Calculated properties

tetragonal Bi1 In2 Pd9 (P4/mmm) was studied in r2SCAN meta-GGA, where its elastic stiffness constant C11 equals 187 GPa, its elastic stiffness constant C12 equals 142 GPa, its elastic stiffness constant C13 equals 137 GPa, its elastic stiffness constant C33 equals 187 GPa, its elastic stiffness constant C44 equals 64.6 GPa and its elastic stiffness constant C66 equals 65.5 GPa.